compound, space group, system, theory, E(ε) − E(0) [meV per atom], average of the two in-plane principal stresses (tension taken as positive) [GPa]
hexagonal Ba1 Mg1 O1 Po1, "P6_3mc, hexagonal", (0001) in-plane biaxial strain of +2%, r²SCAN, 5.942, 1.629